{"formula": "tetragonal BaSc₂Bi₂", "sg": "I4/mmm", "xc": "r²SCAN+rVV10", "density of states at the Fermi level with spin-orbit coupling [per eV per atom]": 0.50}
{"formula": "monoclinic AgPtCl₆", "sg": "C2/c", "xc": "r²SCAN+rVV10", "density of states at the Fermi level with spin-orbit coupling [per eV per atom]": 0.22}
{"formula": "cubic ordered Ta₀.₅Nb₀.₅", "sg": "Pm3̄m", "xc": "r²SCAN", "density of states at the Fermi level with spin-orbit coupling [per eV per atom]": 1.35, "SOC-corrected cohesive energy [eV per atom]": 6.93}
{"formula": "hexagonal Y₃Mg₃PtCuZn", "sg": "P6̄", "xc": "r²SCAN", "density of states at the Fermi level with spin-orbit coupling [per eV per atom]": 0.76, "SOC-corrected cohesive energy [eV per atom]": 3.62}
{"formula": "SrIr4Ge6", "sg": "I-42m", "xc": "r²SCAN", "density of states at the Fermi level with spin-orbit coupling [per eV per atom]": 0.17}
{"formula": "tetragonal Rh₂NbSn", "sg": "I4/mmm", "xc": "r²SCAN", "density of states at the Fermi level with spin-orbit coupling [per eV per atom]": 0.58}
{"formula": "Bi2ScIrO8", "sg": "Cmmm", "xc": "r²SCAN", "density of states at the Fermi level with spin-orbit coupling [per eV per atom]": 0.31}
{"formula": "tetragonal ordered TaW₀.₅Mo₀.₅", "sg": "P4/mmm", "xc": "r²SCAN", "density of states at the Fermi level with spin-orbit coupling [per eV per atom]": 0.71}
{"formula": "hexagonal Pt₂Ta₉S₆", "sg": "P6̄2m", "xc": "r²SCAN", "density of states at the Fermi level with spin-orbit coupling [per eV per atom]": 0.37, "SOC-corrected cohesive energy [eV per atom]": 6.48}
{"formula": "La8Bi3Sb3", "sg": "C2", "xc": "r²SCAN+rVV10", "density of states at the Fermi level with spin-orbit coupling [per eV per atom]": 1.00}
{"formula": "orthorhombic La₃CoSb", "sg": "Pnma", "xc": "r²SCAN+rVV10", "density of states at the Fermi level with spin-orbit coupling [per eV per atom]": 0.52}
{"formula": "orthorhombic MgPd₃Au₂", "sg": "Cmmm", "xc": "r²SCAN", "density of states at the Fermi level with spin-orbit coupling [per eV per atom]": 0.27}
{"formula": "monoclinic Hf₈FeCo₂", "sg": "C2/m", "xc": "r²SCAN", "density of states at the Fermi level with spin-orbit coupling [per eV per atom]": 0.62, "SOC-corrected cohesive energy [eV per atom]": 5.72}
{"formula": "orthorhombic Nb₁₂Sn₃As", "sg": "Pmmm", "xc": "r²SCAN", "density of states at the Fermi level with spin-orbit coupling [per eV per atom]": 1.20}
{"formula": "orthorhombic Hf₅Co₆Al", "sg": "Immm", "xc": "r²SCAN", "density of states at the Fermi level with spin-orbit coupling [per eV per atom]": 0.32, "SOC-corrected cohesive energy [eV per atom]": 5.56}
{"formula": "Sc6Pt5Zn", "sg": "Immm", "xc": "r²SCAN", "density of states at the Fermi level with spin-orbit coupling [per eV per atom]": 0.52, "SOC-corrected cohesive energy [eV per atom]": 5.43}
{"formula": "Ta4VRu3", "sg": "Pmmm", "xc": "r²SCAN", "density of states at the Fermi level with spin-orbit coupling [per eV per atom]": 0.50, "SOC-corrected cohesive energy [eV per atom]": 7.02}
{"formula": "monoclinic Hf₂Pd₃Au₄", "sg": "C2/m", "xc": "r²SCAN", "density of states at the Fermi level with spin-orbit coupling [per eV per atom]": 0.29}
{"formula": "rhombohedral Mn₂Pd₄GaSn", "sg": "R3̄m", "xc": "r²SCAN", "density of states at the Fermi level with spin-orbit coupling [per eV per atom]": 0.35}
{"formula": "Sc4PdPt2Au", "sg": "R-3m", "xc": "r²SCAN", "density of states at the Fermi level with spin-orbit coupling [per eV per atom]": 0.51}
{"formula": "hexagonal Sc₃Ru₂IrAl₃", "sg": "P6̄2m", "xc": "r²SCAN", "density of states at the Fermi level with spin-orbit coupling [per eV per atom]": 0.67, "SOC-corrected cohesive energy [eV per atom]": 5.33}
{"formula": "monoclinic Au₁₀ZnIn₆", "sg": "C2/m", "xc": "r²SCAN", "density of states at the Fermi level with spin-orbit coupling [per eV per atom]": 0.29}
{"formula": "tetragonal ordered HgGe₀.₅Si₀.₅As₂", "sg": "I4̄", "xc": "r²SCAN+rVV10", "density of states at the Fermi level with spin-orbit coupling [per eV per atom]": 0.001}
{"formula": "CrAu5", "sg": "Amm2", "xc": "r²SCAN", "density of states at the Fermi level with spin-orbit coupling [per eV per atom]": 0.30}
{"formula": "orthorhombic W₂Si", "sg": "Fddd", "xc": "r²SCAN", "density of states at the Fermi level with spin-orbit coupling [per eV per atom]": 0.41, "SOC-corrected cohesive energy [eV per atom]": 6.75}
{"formula": "triclinic Pd₂Au₃Bi₂", "sg": "P1̄", "xc": "r²SCAN", "density of states at the Fermi level with spin-orbit coupling [per eV per atom]": 0.42}
{"formula": "orthorhombic TiRhIr₄", "sg": "Cmmm", "xc": "r²SCAN", "density of states at the Fermi level with spin-orbit coupling [per eV per atom]": 0.85, "SOC-corrected cohesive energy [eV per atom]": 6.39}
{"formula": "orthorhombic Sr₂CuAuAl₄", "sg": "Amm2", "xc": "r²SCAN", "density of states at the Fermi level with spin-orbit coupling [per eV per atom]": 0.40}
{"formula": "hexagonal Sc₅Au₃", "sg": "P6₃/mcm", "xc": "r²SCAN", "density of states at the Fermi level with spin-orbit coupling [per eV per atom]": 1.16}
{"formula": "orthorhombic CaAu₂Al", "sg": "Pnma", "xc": "r²SCAN", "density of states at the Fermi level with spin-orbit coupling [per eV per atom]": 0.32}
{"formula": "rhombohedral BaPdPtAl", "sg": "R3m", "xc": "r²SCAN", "density of states at the Fermi level with spin-orbit coupling [per eV per atom]": 0.41}
{"formula": "tetragonal ordered Zr₀.₅Ti₀.₅CuSn₂", "sg": "P4mm", "xc": "r²SCAN", "density of states at the Fermi level with spin-orbit coupling [per eV per atom]": 0.57}